According to DFT (r2SCAN), a (11-20)-oriented surface of Ca3N2 (P-3m1, No. 164) (9.6 Å thin film) (remark: doubtful: the cells may differ in a second way, such as a distortion that only some of them made, so their differences needn't come from the stated change) has a surface energy of 1.06 J/m².
According to r2SCAN+rVV10, a (10-10)-oriented surface of Pt3Zr (P63/mmc, No. 194) has a surface energy of 2.35 J/m².
At the DFT (r2SCAN) level, a (10-11)-oriented surface of SnV2C MAX phase (P63/mmc, No. 194) shows a surface energy of 1.65 J/m².
At the HISS level, a (11-20)-oriented surface of NbCaO3 (R3c, No. 161) (5.6 Å thin film) (remark: doubtful: it includes the strain energy of another functional's geometry) shows a surface energy of 1.15 J/m².